Calculated properties

Q: What does r2SCAN give for the Pt 4f XPS peak of platinum cobalt oxide delafossite (reference: platinum, in space group 225)?
A: The BE relative to E_F is 71.93 eV, the BE shift is 0.86 eV, the core-level shift in the initial-state approximation is 0.36 eV and the BE shift due to core-hole screening is 0.50 eV.

Task: estimate the r2SCAN result for the Co 2p XPS peak of C15 TiCo2 (reference: CoTe2, in space group 164).
Answer: BE relative to E_F 778.52 eV, BE shift 0.46 eV, core-level shift in the initial-state approximation 1.07 eV and BE shift due to core-hole screening -0.61 eV

Task: estimate the r2SCAN result for the S 2p XPS peak of thiospinel CuV2S4 (reference: 2H-TaS2, in space group 194).
Answer: BE relative to E_F 160.92 eV, BE shift 0.11 eV, core-level shift in the initial-state approximation 0.36 eV and BE shift due to core-hole screening -0.25 eV

Task: estimate the HSE06 result for the Zr 3d5/2 XPS peak of D88 Zr5Si3.
Answer: BE relative to E_F 177.88 eV

Task: estimate the r2SCAN result for the N 1s XPS peak of tetragonal TiMoN2 (P4/mmm) (reference: TiN, in space group 225).
Answer: BE relative to E_F 397.44 eV, BE shift 0.27 eV, core-level shift in the initial-state approximation 0.43 eV and BE shift due to core-hole screening -0.16 eV

Task: estimate the r2SCAN result for the Sn 3d core level of hexagonal Mn3Sn (P63/mmc) (reference: white tin, in space group 141).
Answer: BE relative to E_F 484.90 eV, BE shift 0.00 eV, core-level shift in the initial-state approximation -0.16 eV and BE shift due to core-hole screening 0.17 eV

Q: What does r2SCAN give for the B 1s XPS peak of AlB2-type yttrium diboride (P6/mmm) (reference: ZrB2, in space group 191)?
A: The BE relative to E_F is 186.65 eV, the BE shift is -1.25 eV, the core-level shift in the initial-state approximation is -0.98 eV and the BE shift due to core-hole screening is -0.26 eV.

Task: estimate the r2SCAN result for the Pd 3d XPS peak of rhombohedral Ca2Pd3Ge (R-3m) (reference: palladium, in space group 225).
Answer: BE relative to E_F 336.55 eV, BE shift 1.47 eV, core-level shift in the initial-state approximation 0.76 eV and BE shift due to core-hole screening 0.71 eV